Crystal, Space group, Theory, Result
half-Heusler ZrPtSn, -, r2SCAN+rVV10, unit cell volume (12 atoms) 256.9 Å³
Ta-Fe compound TaFe2, Fd-3m, PET-OMat-S (machine-learned potential), volume of the conventional unit cell (24 atoms) 314.0 Å³; volume per atom 13.08 Å³
AgZn2InS4 (silver zinc indium sulfide), I-42m, r2SCAN, unit cell volume (Z = 2) 350.4 Å³
Cu2CdO4 (copper cadmium oxide), I4_1/a, r2SCAN+U, unit-cell volume 298.8 Å³; number of atoms in the cell 28
Sn2GeZnO4, Pm, r2SCAN+rVV10, cell volume (8 atoms) 135.3 Å³
EuSn3I8, R-3m, r2SCAN+rVV10, "unit cell volume (hexagonal axes, Z = 3) 1489 Å³"
Al2PAs, P-4m2, rev-vdW-DF2, conventional cell volume 88.06 Å³; number of formula units Z 1
Sr2HfAlO6 (strontium hafnium aluminum oxide), Fm-3m, HSE06, conventional cell volume (40 atoms) 493.6 Å³
Al-Ag compound Al3Ag, Pm-3m, EAM (force field), volume of the conventional unit cell (Z = 1) 66.78 Å³; volume per atom 16.70 Å³
zinc cyanamide, I-42d, HSE06, unit cell volume (32 atoms) 431.5 Å³; volume per atom 13.48 Å³
Y2NiGe2 (yttrium nickel germanide), Immm, PBEsol, conventional cell volume 193.0 Å³; number of atoms in the cell 10
CaGaSi, P63/mmc, r2SCAN, unit cell volume (12 atoms) 258.1 Å³; volume per atom 21.51 Å³
HfTi4N5 (hafnium titanium nitride), R-3m, r2SCAN, cell volume (hexagonal axes) 297.9 Å³; number of atoms in the cell 30
CoPd4Al5, P4/mmm, PBEsol, unit cell volume 135.6 Å³; number of atoms in the cell 10; volume per atom 13.56 Å³
silver bifluoride, R-3m, PBEsol+D3(BJ), "cell volume (hexagonal axes, 12 atoms) 163.0 Å³; volume per atom 13.59 Å³"
Cu3TaSeS2Te, Cm, AM05, unit cell volume (Z = 2) 352.9 Å³
Ir-Cu compound IrCu, P-6m2, r2SCAN, unit cell volume (Z = 1) 26.35 Å³
Mn-Pt-Ni compound Mn4Pt3Ni, P4/mmm, r2SCAN, volume of the conventional unit cell (8 atoms) 114.9 Å³; volume per atom 14.36 Å³
K2Li2SeTe, P4mm, PBEsol+D3(BJ), unit cell volume 148.1 Å³; number of formula units Z 1
EuCuSF, P4/nmm, PBEsol, cell volume 124.5 Å³; number of atoms in the cell 8
SnSi4C5, I-4m2, PET-MAD-S 1.6+D3(BJ) (machine-learned potential), cell volume V (20 atoms) 225.4 Å³
SnZnTe2 (tin zinc telluride), P3m1, rev-vdW-DF2, volume of the unit cell (Z = 2) 268.8 Å³; volume per atom 33.60 Å³
NiRhAl2, Fm-3m, PET-OMat-S (machine-learned potential), volume of the unit cell (16 atoms) 206.4 Å³; volume per atom 12.90 Å³
Ca4Cd4Si3Ge, I4mm, PET-OMat-S (machine-learned potential), volume of the unit cell 570.6 Å³; number of atoms in the cell 24; volume per atom 23.78 Å³